orthorhombic SrGe6N8 [Imm2] by r2SCAN meta-GGA → magnetic moment 0.00 μB per formula unit
tetragonal indium gallium telluride (InGaTe2) [I4/mcm] by DFT (PBEsol) → magnetic moment 0.00 μB/formula unit